compound, symmetry, functional, result
Ga2 O4 Sr1(100) surface, "P21/c, #14", r²SCAN, surface ionization potential (IP) 5.4 eV
Ag1 Ti2 Zn1, "P4mm, #99", r²SCAN, avg. Bader vol. (Ti) 14.0 Å3; avg. Bader vol. (Ag) 19.6 Å3; avg. Bader vol. (Zn) 16.3 Å3